Computed values

Sn3AgSr (space group I4mm), (112)-oriented surface by the study of adsorption in HSE06 (starting from r2SCAN+rVV10's structures) (remark: on one of two sides that nearly tie) → adsorption energy E_ads of COOH calculated with the HSE06 hybrid functional -0.74 eV, COOH adsorption energy minus HCOO adsorption energy with the HSE06 hybrid functional 0.965 eV